Calculated properties

compound	space group	theory	result
monoclinic YLuSi₂O₇	No. 5	PBEsol	unit cell volume (22 atoms) 280.5 Å³
Sr8O	Fm-3m	r2SCAN	unit-cell volume 1691 Å³; number of atoms in the cell 36
tetragonal NiAuSn₄	No. 123	PBEsol	volume of the unit cell (6 atoms) 133.8 Å³
rhombohedral Co₈TaSe₁₈	No. 166	r2SCAN+rVV10	cell volume (hexagonal axes) 1505 Å³; number of atoms in the cell 81; volume per atom 18.58 Å³
rhombohedral Hf₃Zr₅N₈	No. 166	r2SCAN	cell volume (hexagonal axes) 570.7 Å³; number of formula units Z 3
SnGeSeTe	P4mm	PBE	cell volume V 117.6 Å³; number of formula units Z 1
tetragonal La₃Ga	No. 123	LDA	cell volume V 113.8 Å³; number of formula units Z 1; volume per atom 28.44 Å³
hexagonal MoAu₂	No. 191	r2SCAN	unit cell volume 51.39 Å³; number of formula units Z 1; volume per atom 17.13 Å³
MoAlB MAB phase	No. 63	PBEsol	volume of the unit cell 137.8 Å³; number of atoms in the cell 12
trigonal Ga₅AlAs₂Sb₄	No. 156	HSE06	unit cell volume 323.9 Å³; number of formula units Z 1
rhombohedral W₃Ta₂	No. 166	SevenNet-l3i5 (machine-learned potential)	cell volume (hexagonal axes, Z = 3) 251.0 Å³
tetragonal TaP	No. 109	PBE	unit cell volume (Z = 4) 127.0 Å³
tetragonal Cs₃Rh₆Bi₂As₄	No. 107	r2SCAN	volume of the conventional unit cell (Z = 2) 774.6 Å³; volume per atom 25.82 Å³
monoclinic HfV₂O₅	No. 9	r2SCAN+U	conventional cell volume (32 atoms) 360.6 Å³
Ca4Ir6O19	I23	r2SCAN	cell volume V 747.0 Å³; number of formula units Z 2
HfTa3CN3	Amm2	PET-OMat-S (machine-learned potential)	unit cell volume (Z = 2) 178.8 Å³; volume per atom 11.17 Å³
tetragonal ordered CdSe₀.₅Te₀.₅	No. 115	r2SCAN	unit cell volume 127.9 Å³; number of atoms in the cell 4
tetragonal Zn₂InSb₂	No. 139	LDA	volume of the conventional unit cell 233.0 Å³; number of formula units Z 2
rhombohedral SnSe₂	No. 166	rev-vdW-DF2	cell volume V (hexagonal axes) 242.6 Å³; number of formula units Z 3; volume per atom 26.95 Å³
D022 VAl₃	-	HSE06	volume of the conventional unit cell (Z = 2) 114.9 Å³
monoclinic USb₂O₆	No. 12	r2SCAN+D4	volume of the unit cell 267.7 Å³; number of atoms in the cell 18
rhombohedral Cs₂Cr₃TiO₁₂	No. 155	r2SCAN	unit-cell volume (hexagonal axes, 54 atoms) 874.8 Å³
hexagonal Sc₄GaN₃	No. 194	r2SCAN	unit-cell volume 216.5 Å³; number of atoms in the cell 16; volume per atom 13.53 Å³
cubic HoOH	No. 216	r2SCAN	unit-cell volume (Z = 4) 145.1 Å³; volume per atom 12.09 Å³